Calculated properties

With r²SCAN+U+rVV10, we obtain for triclinic MnH10C8O12 (P-1, #2) an effective mass of holes at 17° to the a-axis of 4.0 m₀, a hole mass along an axis tilted 13° from [10−1] of 16 m₀ and a hole effective mass mh* at 13° from the b* axis of 30 m₀.
With PBEsol+DMFT, we obtain for V4TeSe (Imma) a largest long-lived d-shell local moment in the paramagnetic state of 0.313 μB, a maximum instantaneous local moment of a d shell of 1.933 μB and a quasiparticle mass enhancement 1/Z of 1.322.